| Crystal | Space group | Functional | Result |
|---|---|---|---|
| TlAsBr3 | C2/m | r2SCAN+rVV10 | energy above hull 74 meV/atom; cohesive energy 2.54 eV/atom; density 4.74 g/cm³; formation energy with spin-orbit coupling -0.534 eV/atom |
| tetragonal K2MnCl5 | I4mm | r2SCAN+U+rVV10 | energy above hull 47 meV/atom; density 2.31 g/cm³ |
| Cs2NpO2Cl4 | C2/m | r2SCAN+U | energy above hull 0.0 meV/atom; density 4.22 g/cm³ |
| Ca6As2PN | P21/c | r2SCAN+rVV10 | energy above hull 58 meV/atom; cohesive energy 4.06 eV/atom; density 2.93 g/cm³ |
| MnTa2S6 | P-1 | r2SCAN+rVV10 | energy above hull 31 meV/atom; cohesive energy 5.34 eV/atom; density 5.31 g/cm³; formation energy with spin-orbit coupling -1.049 eV/atom |
| Cs3InO3 | C2/m | r2SCAN+rVV10 | energy above hull 8 meV/atom; cohesive energy 3.52 eV/atom; density 5.42 g/cm³ |
| hexagonal EuZrSi3O9 | P-6c2 | r²SCAN | energy above hull 12 meV/atom; cohesive energy 6.63 eV/atom; density 4.09 g/cm³ |
| Zr2ON2 | P1 | r²SCAN | energy above hull 7 meV/atom; cohesive energy 7.16 eV/atom; density 5.76 g/cm³ |
| MgSiAsP | Cc | r²SCAN | energy above hull 2 meV/atom; cohesive energy 3.63 eV/atom; density 2.98 g/cm³ |
| monoclinic Ba5IrBr5 | C2/m | r2SCAN+rVV10 | energy above hull 37 meV/atom; cohesive energy 4.15 eV/atom; density 4.83 g/cm³; formation energy with spin-orbit coupling -1.767 eV/atom |
| C5H5CuN3O6 | C2/c | r2SCAN+rVV10 | energy above hull 372 meV/atom; cohesive energy 4.72 eV/atom; density 2.16 g/cm³ |
| orthorhombic GdY3V4O16 | C222 | r²SCAN | energy above hull 1 meV/atom; cohesive energy 6.64 eV/atom; density 4.56 g/cm³ |
| monoclinic Ba2NpO2(PO4)2 | C2/m | r2SCAN+U | energy above hull 0.0 meV/atom; density 5.20 g/cm³ |
| monoclinic C10H10AuClN2S2 | C2/c | r2SCAN+rVV10 | energy above hull 188 meV/atom; cohesive energy 4.75 eV/atom; density 2.46 g/cm³; formation energy with spin-orbit coupling -0.086 eV/atom |
| monoclinic Rb2TiSb2Se6 | C2/m | r2SCAN+rVV10 | energy above hull 20 meV/atom; cohesive energy 3.51 eV/atom; density 4.67 g/cm³; formation energy with spin-orbit coupling -0.925 eV/atom |
| monoclinic CsRb2InCl6 | P21/c | r2SCAN+rVV10 | energy above hull 44 meV/atom; cohesive energy 3.30 eV/atom; density 3.17 g/cm³ |
| orthorhombic Cs2InGaS4 | Fddd | r2SCAN+rVV10 | energy above hull 67 meV/atom; cohesive energy 3.62 eV/atom; density 3.77 g/cm³ |
| trigonal BaV2SiO8 | P-3 | r²SCAN | energy above hull 36 meV/atom; cohesive energy 6.08 eV/atom; density 3.96 g/cm³ |
| CsRbCa2Bi2 | P4mm | r2SCAN+rVV10 | energy above hull 3 meV/atom; cohesive energy 2.76 eV/atom; density 4.58 g/cm³; formation energy with spin-orbit coupling -0.882 eV/atom |
| orthorhombic Sn4SeS3 | Pmn21 | r2SCAN+rVV10 | energy above hull 65 meV/atom; cohesive energy 3.67 eV/atom; density 5.04 g/cm³; formation energy with spin-orbit coupling -0.436 eV/atom |
| triclinic CdCoP2O7 | P1 | r2SCAN+U | energy above hull 1 meV/atom; density 4.53 g/cm³ |
| monoclinic RaCaCl4 | P2/c | r2SCAN+rVV10 | energy above hull 33 meV/atom; cohesive energy 4.38 eV/atom; density 3.61 g/cm³; formation energy with spin-orbit coupling -2.855 eV/atom |
| CaLa2O4 | Pnma | r²SCAN | energy above hull 131 meV/atom; cohesive energy 6.46 eV/atom; density 5.71 g/cm³ |
| MnInBr2F | P4/mmm | r2SCAN+U+rVV10 | energy above hull 41 meV/atom; density 4.83 g/cm³ |